Simulation summary

| formula | space group | functional | result |
|---|---|---|---|
| Ag2RuF6 | P4/mnc | r²SCAN | m* of holes parallel to the (001) plane 16 m0 |
| boyleite (ZnSO4·4H2O) | - | r²SCAN+rVV10 | hole eff. mass (4° from ab-plane normal) 10 m0; hole effective mass at 4° from the a axis 21 m0; hole effective mass along the b axis 24 m0 |
| orthorhombic Pd2Te3 | Pmmn | r²SCAN+rVV10 | hole mass along the a-axis 0.35 m0; hole effective mass along the b axis 0.53 m0; hole effective mass along [001] 0.77 m0 |
| orthorhombic FeSrO3 | C2221 | r²SCAN+U | hole effective mass along the b axis 1.1 m0; hole mass along the a-axis 3.8 m0; hole effective mass along [001] 4.0 m0 |